First-principles data

With r2SCAN meta-GGA, we obtain for CaZnSi [P6$_{3}$/mmc, #194] a r2SCAN plasma frequency of 2.85 eV, a 300 K resistivity of 8-nm-wide square nanowires calculated with the r²SCAN functional of 73.4 μΩ-cm, a phonon contribution to the resistivity at 77 K (Ziman formula, r2SCAN meta-GGA) of 6.68 μΩ-cm, a Drude relaxation time at room temperature (r2SCAN) of 12.7 fs, a phonon-limited TCR at room temperature of 0.371 % per K and a ratio of the largest to the smallest principal resistivity calculated with r2SCAN of 1.67.